DFT results

Formula; Symmetry; System; Method; Remark; Result
Ba₂TaAs₃; -; (100)-oriented film, ~13 Å thick, indexed on the ordered crystal's axes, outermost As replaced by P; r2SCAN; -; E_vac − EF 1.92 eV
Ag₃SiF₇; Cm; -; r2SCAN; -; "conduction-band Fröhlich electron–phonon coupling constant 4.66; electron polaron stabilization energy 142 meV; electron polaron effective mass 2.0 m_e; dimensionless Fröhlich hole–phonon coupling constant 14.8; ⟨ħω_LO⟩ 28 meV"
Na₄Zr₅O₁₂; P-3m1; -; r2SCAN; -; "in-plane (ab) electron effective mass 0.68 m_e; electron effective mass along the c axis 1.3 m_e"
monoclinic LaVO₄; -; antisite lanthanum on the vanadium sublattice (La_V); r²SCAN with HSE06 band edges; -; "number of unpaired spins in charge state +4 0.00; number of unpaired spins in charge state +2 0.00; number of unpaired spins in charge state +1 1; number of unpaired spins in charge state 0 0.00; number of unpaired spins in charge state -2 0.00"
1L MoS₂ on a Tl(0001) electrode; -; -; r²SCAN+rVV10; -; "Wad (unrelaxed) 0.498 J/m2; monolayer–substrate separation 3.063 angstrom; WF of the contact 3.558 eV; VL shift on addition of the two-dimensional layer 0.902 eV"
Pnma BaCu2S2(100) on Fd-3m Si(111), fit 3; -; -; r²SCAN+rVV10 with HSE06 band edges; -; "barrier height for holes going from BaCu₂S₂ to Si -0.271 eV; barrier height for electrons going from Si to BaCu₂S₂ 0.645 eV"
BaSrPd₄Si₂; P-6m2; -; r2SCAN; -; "real part of the dielectric constant at a wavelength of 633 nm -5.1; ε2 at 633 nm 8.6"
GaS in bilayer form; -; -; r²SCAN+rVV10; this method failed a lab check: work of separation; separation work 0.240 J/m2
Ba₃Pd₃Cu; C2/m; -; r2SCAN; -; worst-axis resistivity scaling figure of merit ρ0 × λ 49.5 ×10⁻¹⁶ Ω m²
InGe2NbO8; I-4m2; -; r2SCAN; -; me* 1.80 m_e
P4/mmm NbRu(111) on R-3m KPrS2(10-14); -; -; r²SCAN+rVV10; this method failed a lab check: work of separation; interface separation energy 1.77 J/m2
YTiRh₂; P4/mmm; -; r2SCAN; -; "principal EFG component Vzz at the Rh site -1.94 ×10²¹ V/m²; ηQ(Rh) 0.00"
WAlB; Cmcm; -; r²SCAN + spin-orbit coupling; The undoped crystal's own electrons and holes change the coefficient by 10 μV/K or more up to 10²¹ per cm³ at 300 K, up to 10²¹ at 600 K and up to 10²¹ at 900 K, and the second set's often at heavier doping and lower temperature too. Those values, of which some even have their sign reversed, hang on the overlap, and on giving electrons and holes the same relaxation time. r2SCAN can close a real gap. HSE06 gives these bands no gap; "thermoelectric power of the undoped crystal at 300 K -15 uV/K; thermoelectric power of the undoped crystal at 600 K -22 uV/K; thermoelectric power of the undoped crystal at 900 K -20 uV/K"
Tl₂Ge₂Se₅; C2/c; -; r²SCAN+rVV10; -; magnetization M 0.00 μ_B/atom
Li₂TlBiMgSe₄; R3m; (11-20)-oriented surface; r2SCAN; -; specific surface energy 0.48 J/m2
Ag2NpI8; C2/m; -; r²SCAN+rVV10; -; volume 41.5 A^3/atom